{"compound": "monoclinic AgGaS₃Zn", "space_group": "Cm", "method": "DFT (PBEsol)", "remark": "without LO-TO splitting", "highest-frequency Γ mode without LO–TO splitting [1/cm]": 380}
{"compound": "Ba10MgMn6O24F2", "space_group": "P1", "method": "r2SCAN+U", "electron mass 4° off the a-axis [m0]": 9.6, "electron m* at 6° relative to [011] [m0]": 16}